When tetragonal Lu2HfH2O4 [P4_2/nmc] is calculated with r²SCAN+rVV10, the total magnetic moment per atom is 0.00 μ_B/atom.